First-principles data

| compound | symmetry | system | functional | remark | top zone-centre optical mode [cm⁻¹] |
|---|---|---|---|---|---|
| BaSrLaWO6 | P-1 | - | r²SCAN+U | without LO-TO splitting | 767 |
| PbCd₂SrTeSe₃ | Pm, monoclinic | - | DFT-r2SCAN | without LO-TO splitting | 197 |
| Ni₂PtCu₅ | I4/mmm, tetragonal | - | EAM (force field) | without LO-TO splitting | 293 |
| SnInCu | P4/nmm, tetragonal | - | PET-OMat-S (machine-learned potential) | without LO-TO splitting | 151 |
| B2 FeCo | - | - | DFT-r2SCAN | without LO-TO splitting | 278 |
| AlMoV₂ | Ama2, orthorhombic | - | PET-MAD-S 1.6 (machine-learned potential) | without LO-TO splitting | 369 |
| BiAgSr | I4₁md, tetragonal | external pressure of 4 GPa | MACE-MPA-0 (machine-learned potential) | without LO-TO splitting | 165 |
| Cu₃AgNi | Imm2, orthorhombic | (001) in-plane biaxial strain of -1.5% | DFT-PBEsol | without LO-TO splitting | 269 |
| Ta₂CsNaS₄ | P3̄m1, trigonal | - | DFT-PBEsol | without LO-TO splitting | 378 |
| ZnPtNbLi | F4̄3m, cubic | - | DFT-PBEsol | without LO-TO splitting | 417 |
| K₂CdC₂O₆ | R3̄m, rhombohedral | - | DFT-r2SCAN | without LO-TO splitting | 1414 |
| zinc cyanamide | R3̄m, rhombohedral | - | DFT-r2SCAN | without LO-TO splitting | 2071 |
| Cd2Zn2S3Te | R3m | - | SG4 | without LO-TO splitting | 326 |
| Al₂B₃N₅ | Imm2, orthorhombic | external pressure of 3 GPa | DFT-PBEsol | without LO-TO splitting | 1048 |
| Cd₃Mg₃SSe₅ | P3m1, trigonal | - | PET-OMat-S (machine-learned potential) | without LO-TO splitting | 350 |
| KRb₂TeH | P4/mmm, tetragonal | - | DFT-PBEsol | without LO-TO splitting | 691 |
| Pd₂SrSiAs | I4mm, tetragonal | fixed SrPd₂SiP cell | SevenNet-0 (machine-learned potential) | without LO-TO splitting | 346 |
| C11H6Li2N6O | Ima2 | - | r²SCAN+rVV10 | has imaginary modes; without LO-TO splitting | 3172 |
| Bi₂Si₂O₇ | C2/m, monoclinic | - | DFT-PBEsol | without LO-TO splitting | 1030 |
| Ti₂ScB₆ | P6/mmm, hexagonal | - | PET-OMat-S (machine-learned potential) | without LO-TO splitting | 885 |
| Ga₂TeSe₂ | I4₁md, tetragonal | - | r²SCAN+rVV10 | without LO-TO splitting | 288 |
| EuOH | R3̄m, rhombohedral | under biaxial strain of -4.5% in the (0001) plane, other dimensions fixed | DFT-r2SCAN | without LO-TO splitting | 1070 |
| In2AlP2N | Cm | - | PET-OMat-S (machine-learned potential) | without LO-TO splitting | 653 |
| NbLa₂LiO₆ | P2₁/c, monoclinic | - | DFT-PBEsol | without LO-TO splitting | 706 |